Compound	Space group	Theory	Reflectance (450 nm) [%]	Reflectance (550 nm) [%]	Reflectance (633 nm) [%]	Reflectance (650 nm) [%]
CrTeS	P3m1	r2SCAN+rVV10	38	40	41	40
Sc$_{2}$GaSi	P2$_{1}$/m	r²SCAN	44	46	42	41
Y$_{3}$Pt$_{3}$InSn$_{2}$	Amm2	r²SCAN	47	47	51	51
Mg2Ir5AlB2	P4/mbm	r²SCAN	43	42	44	44
Sr2ScO4	I4/mmm	r²SCAN	4	7	27	26
Mg$_{2}$Ta$_{2}$FeCoIr$_{2}$	P$\bar{4}$m2	r²SCAN	49	48	47	46
Ag4Al5	P-1	r²SCAN	75	79	81	81
Nb10Ge6C	P-31m	r²SCAN	48	52	59	59
YCoAl$_{11}$	C2/m	r²SCAN	70	70	72	72
MgZn$_{6}$Ga$_{6}$	Immm	r²SCAN	86	86	86	86
Ca5Zn4Ge	P4/mmm	r²SCAN	55	56	57	57
Ta$_{3}$Nb$_{4}$Ni$_{6}$	R$\bar{3}$m	r²SCAN	57	58	58	60
Y$_{2}$AlGe$_{2}$	P4/mbm	r²SCAN	55	55	54	54
ScHfAg	C2/m	r²SCAN	54	54	60	61
Al$_{5}$Si	Cm	r²SCAN	93	93	93	93
ZrZnAl$_{4}$	Cmmm	r²SCAN	68	65	65	65
Ag$_{5}$Se$_{2}$F$_{2}$	C2/m	r²SCAN	29	25	17	16
Y$_{2}$Au$_{6}$Zn	P$\bar{3}$m1	r²SCAN	62	71	73	73
Lu$_{3}$Os$_{4}$Si$_{13}$	Pm$\bar{3}$n	r²SCAN	46	48	48	47
GeBSe$_{4}$	I4$_{1}$/a	r2SCAN+rVV10	22	18	16	16
Fe$_{2}$Rh	Cmmm	r²SCAN	56	56	55	56
Y2Rh3CuSi4	P-4m2	r²SCAN	41	47	56	58
LaYMgZn	P4mm	r²SCAN	59	57	61	61
TmPdZn	P$\bar{6}$2m	r²SCAN	48	53	64	64
CrAu$_{8}$	I4/mmm	r²SCAN	48	59	72	74
La$_{4}$Ir$_{2}$Au$_{5}$	P2/m	r²SCAN	48	48	51	52
CuAg$_{3}$	C2/m	r²SCAN	65	83	93	94
ScPd2Cu	Fm-3m	r²SCAN	45	46	41	40
SrRu$_{2}$P$_{2}$	I4/mmm	r²SCAN	43	38	45	47
Hf$_{2}$NiSi$_{2}$	C2/m	r²SCAN	43	50	51	51
YMg$_{2}$Pd$_{4}$Zn	R$\bar{3}$m	r²SCAN	43	59	65	65
dhcp La	P63/mmc	r²SCAN	71	75	73	73